* monoclinic Pb$_2$CN$_2$Cl$_2$ [C2/m]: DD-r2SCANH calculated smallest direct gap 3.831 eV